Task: estimate the r2SCAN result for LaRhIn3 (space group Pnma).
Answer: energy above hull 37 meV/atom, cohesive energy 3.96 eV/atom, states at Fermi level 0.52 per eV per atom, unenhanced Sommerfeld coefficient 6.10 mJ/(mol K²) and density 8.10 g/cm³

Task: estimate the r2SCAN result for CaLuO(BO3) (space group Pnma).
Answer: vibrational entropy (50 K) 8.4 J/(mol K), vibrational entropy (100 K) 32.2 J/(mol K), vibrational entropy (200 K) 83.3 J/(mol K), vibrational entropy (298 K) 127.4 J/(mol K), vibrational entropy (600 K) 224.7 J/(mol K) and vibrational entropy (1000 K) 306.6 J/(mol K)

Q: What does r2SCAN give for doubly substituted Au4Al (Au → Pt at 4 of 16 Au sites, Al → In at 1 of 4 Al sites) (remark: it fails the test of stability)?
A: The volume change on forming from the elements is -2.65 %, the heat of formation is -0.310 eV/atom and the energy above competing phases is 0.083 eV/atom.

Q: What does r2SCAN+rVV10 give for ZnInSb2 (space group I-42d)?
A: The energy above hull is 92 meV/atom, the cohesive energy is 2.52 eV/atom, the states at Fermi level is 0.55 per eV per atom, the unenhanced Sommerfeld coefficient is 5.16 mJ/(mol K²), the density is 5.73 g/cm³ and the formation energy with spin-orbit coupling is -0.044 eV/atom.

Task: estimate the r2SCAN result for CuMnZrS4 (space group Imma).
Answer: energy above hull 11 meV/atom, cohesive energy 4.69 eV/atom, states at Fermi level 0.27 per eV per atom, unenhanced Sommerfeld coefficient 4.48 mJ/(mol K²) and density 4.17 g/cm³

Q: What does r2SCAN give for Co2MnAl (space group P4/mmm)?
A: The energy above hull is 28 meV/atom, the cohesive energy is 4.40 eV/atom, the states at Fermi level is 0.43 per eV per atom, the unenhanced Sommerfeld coefficient is 4.00 mJ/(mol K²) and the density is 7.30 g/cm³.

Task: estimate the PBEsol+DMFT result for RuCuZn2 (space group P4/mmm).
Answer: electronic heat capacity coefficient γ 7.020 mJ/(mol K²)

Q: What does PET-OMAD-S (machine-learned potential) give for CuHg2GaS4 (space group I-4)?
A: The lowest optical phonon at the zone centre (negative if imaginary) is 35.38 cm⁻¹, the mean linear thermal expansion coefficient at 300 K is 5.269 10⁻⁶/K, the mean Grüneisen parameter at 300 K is 0.615, the heat capacity at constant pressure at 300 K is 184.72 J/(mol K) and the entropy at 298.15 K is 294.72 J/(mol K).

Q: What does r2SCAN+rVV10 give for Au2S (space group P4/nmm)?
A: The energy above hull is 124 meV/atom, the cohesive energy is 3.50 eV/atom, the states at Fermi level is 0.006 per eV per atom, the unenhanced Sommerfeld coefficient is 0.039 mJ/(mol K²), the density is 10.49 g/cm³ and the formation energy with spin-orbit coupling is 0.086 eV/atom.
In the lab, Au2S (cubic, Pn-3m) shows a density of 11 g/cm³ (298 K).

Q: What does r2SCAN+rVV10 give for a-Ge21Si40Te39 (remark: a learned potential made the glass)?
A: The vibrational entropy at 300 K is 4.26 k_B per atom and the zero-point energy is 36.4 meV/atom.

Task: estimate the r2SCAN result for Co-substituted Ni3Al4 (5 of 24 Ni sites).
Answer: volume change on forming from the elements -5.40 %, heat of formation -0.623 eV/atom and energy above competing phases 0.0053 eV/atom

Q: What does PBEsol+DMFT give for Gd6CoTe2 (space group P-62m) (ε = -3% along [0001], all other strain components zero)?
A: The electronic heat capacity coefficient γ is 20.007 mJ/(mol K²).